GaNTi$_{2}$ MAX phase by DFT (LDA) → unit cell volume 98.82 Å³, number of atoms in the cell 8
C$_{2}$CdF$_{6}$O$_{6}$S$_{2}$ (R-3) by HSE06+D3 → unit cell volume (hexagonal axes, Z = 3) 729.8 Å³, volume per atom 14.31 Å³
YScIn2N4 (C2) by PET-OMat-S (machine-learned potential) → unit cell volume (32 atoms) 420.3 Å³
CoMnPt$_{6}$ (Pmm2) by DFT-PBEsol → unit cell volume 114.8 Å³, number of atoms in the cell 8
O$_{6}$Ta$_{3}$Zr (R-3) by DFT (r2SCAN) → unit cell volume (hexagonal axes, Z = 6) 839.4 Å³
RuSn (Pm-3m) by DFT-PBEsol → unit cell volume 32.68 Å³, number of formula units Z 1, volume per atom 16.34 Å³
hexagonal Mg$_{2}$Ni (P6$_{2}$22) by DFT (r2SCAN) → unit cell volume 301.0 Å³, number of atoms in the cell 18, volume per atom 16.72 Å³
ITe$_{2}$W (Pmmn) by r2SCAN+rVV10 → unit cell volume (Z = 4) 475.2 Å³, volume per atom 29.70 Å³
Al$_{2}$Pd$_{3}$Y (P6/mmm) by r2SCAN+SOC → unit cell volume (6 atoms) 104.3 Å³
SnSi3Ge4 (P3m1) by CHGNet 0.3.0 (machine-learned potential) → unit cell volume 190.1 Å³, number of atoms in the cell 8, volume per atom 23.76 Å³
Hf$_{3}$OZn (Cmcm) by hybrid DFT (HSE06) → unit cell volume (Z = 4) 327.1 Å³, volume per atom 16.36 Å³
wurtzite BeO (P63mc) by DFT-PBE → unit cell volume (Z = 2) 28.51 Å³